Simulation summary

Li2Ca3MgSi2N6 (#12); r2SCAN; volume per atom: 12 Å³/atom
InVO4-I, electron carriers; HSE06+SOC; maximum power factor divided by relaxation time at 300 K: 9.2 ×10¹⁰ W/(m K² s); maximum power factor divided by relaxation time at 600 K: 12 ×10¹⁰ W/(m K² s); maximum power factor divided by relaxation time at 900 K: 12 ×10¹⁰ W/(m K² s)
Au4In4Sn3Sb (#1), V_In^{0} (next to 4 Au, 3 In and 3 Sn), 36 atoms per supercell; HSE06; average DOS within approximately ±0.4 eV of the Fermi level: 0.335 states/eV per atom
Cd5HgS4Se2 (P3m1), neutral S vacancy (site 4 of 4), 36-atom cell, from the pure elements; PET-OMat-S (machine-learned potential); E_f: 2.7 eV
InGaF4 (#63); HSE06; theoretical Eg (direct): 4.13 eV; bandgap calculated with spin–orbit coupling (SOC): 3.65 eV
InP3O9 (Cc), at 300 K; r2SCAN; frequency at 50% cumulative lattice thermal conductivity for 100 nm grains: 53 1/cm; frequency at 90% cumulative lattice thermal conductivity for 100 nm grains: 355 1/cm
MgZrAu2Zn2 (#164); r2SCAN; 4d-projected electron count per Zr site in the occupied bands: 3.5; occupied Zr 4d band centre relative to EF: -2.15 eV; 5d-projected electron count per Au site in the occupied bands: 9.7; occupied Au 5d band centre relative to EF: -5.08 eV; 3d-projected electron count per Zn site in the occupied bands: 10; occupied Zn 3d band centre relative to EF: -7.47 eV
WO3 (Pm-3m), +4.5% shear strain between [001] and [110]; HSE06; lowest q = 0 optical phonon frequency ν_opt (minus sign if imaginary): -346.3 1/cm
MgSiP2 (#33), V_Mg; HSE06 (remark: further charges may be stable); transition level ε(2+/0) measured from the VBM: 0.58 eV; transition level ε(2+/0) measured down from the CBM: 1.97 eV; acceptor ionization energy (0/-): 0.63 eV; transition level ε(0/-) measured down from the CBM: 1.92 eV; transition level ε(-/2-) measured from the VBM: 1.07 eV; transition level ε(-/2-) measured down from the CBM: 1.48 eV
GeSi7 (P-43m), Ge vacancy, in the growth that favours it most; r2SCAN with HSE06 band edges; defect formation energy ΔHD,q (q = +2, EF = EV): 4.32 eV; defect formation energy ΔHD,q (q = +1, EF = EV): 4.13 eV; defect formation energy ΔHD,q (q = 0, EF = EV): 4.23 eV; defect formation energy ΔHD,q (q = -1, EF = EV): 4.98 eV; defect formation energy ΔHD,q (q = -2, EF = EV): 6.03 eV; defect formation energy ΔHD,q (q = -3, EF = EV): 7.86 eV
monoclinic HfO2 (P21/c), C on O's site next to Lu on Hf's site; HSE06; transition level ε(3+/2+) measured from the VBM: 2.63 eV; transition level ε(3+/2+) measured down from the CBM: 3.05 eV; transition level ε(2+/0) measured from the VBM: 3.14 eV; transition level ε(2+/0) measured down from the CBM: 2.55 eV; transition level ε(0/3-) measured from the VBM: 3.44 eV; transition level ε(0/3-) measured down from the CBM: 2.25 eV
MgHgTe2 (#31), -1.5% uniaxial deformation along [010]; HSE06; a-axis lattice constant: 4.618 Å; cell parameter along the b axis: 9.041 Å; length of lattice vector c: 6.575 Å; density: 5.807 g/cm^3; ⟨dNN⟩: 2.800 Å; smallest first-neighbour distance of mercury: 2.829 Å
CuAs2O6 (#2), -2.4% uniaxial deformation along [010]; CAM-B3LYP; theoretical bandgap energy: 7.2 eV
K2(N3)Br (#166), (10-11)-oriented surface; r2SCAN; surface formation energy: 0.2 J m⁻²
MgMnF4 (#8); r2SCAN+U; Bader volume averaged over Mg sites: 4.7 Å³; Bader volume averaged over Mn sites: 10.1 Å³; Bader volume averaged over F sites: 13.4 Å³
Sc5Ag (Cm); r2SCAN; intraband plasma frequency: 1.50 eV; √⟨v_F²⟩: 1.73 ×10⁵ m/s; minimum plasma frequency: 0.72 eV; largest principal plasma frequency: 2.32 eV
La5V2O12 (#5); PBEsol+U; second-order elastic constant C46: 7.6 GPa
Ba2CuGa7 (#115); r2SCAN; dip position in the reflection spectrum: 450 nm; R at the reflectance dip: 55 %
InPO4 (#82); PBEsol; average electron effective mass: 0.62 mₑ
Rb2Pd3S4 (#70); r2SCAN; ΔE_hull: 0.0 meV/atom; cohesion energy: 3.71 eV/atom; density: 4.57 g/cm^3
Lu4HfZrN6 (C2/m); HSE12; theoretical bandgap energy: 0.0 eV
Li3In2 (R-3m), (0001) surface, ending in Li over Li and In and, on the other side, ending in Li over In; r2SCAN; surface energy γ̄ (mean of top and bottom surfaces): 0.61 J m⁻²; isotropic part of the mean tensile surface stress: 0.3 N/m
Ta2Cr4Al3C3 (#15); r2SCAN; ρλ along the worst axis: 90.1 ×10⁻¹⁶ Ω m²
CsYCdSe3 (Cmcm), Gd on Cd's site; HSE06 (remark: 4f levels left out); transition level ε(+/0) measured from the VBM: 2.60 eV; donor ionization energy (+/0): 0.53 eV; acceptor ionization energy (0/-): 3.10 eV; transition level ε(0/-) measured down from the CBM: 0.04 eV